Calculated properties

## orthorhombic PrPt in Pnma, #62
hybrid DFT (HSE06) results
unit cell volume: 197.0 Å³
number of formula units Z: 4

## orthorhombic ZrFe6Ga6 in Immm, #71
DFT (r2SCAN) results
conventional cell volume (26 atoms): 362.2 Å³

## Heusler VMn2Al
MACE-MPA-0 (machine-learned potential) results
volume of the unit cell: 194.7 Å³
number of atoms in the cell: 16
volume per atom: 12.17 Å³

## orthorhombic lithium nickel phosphate in Pnma, #62
BLYP results
unit cell volume (Z = 4): 291.8 Å³
volume per atom: 10.42 Å³